DFT results

r2SCAN+rVV10 run on amorphous Si48B27Ca25 oxide (remark: a learned potential made the glass) finished: avg. bond length = 1.849 Å, energy of formation ΔEf = -2.95 eV per atom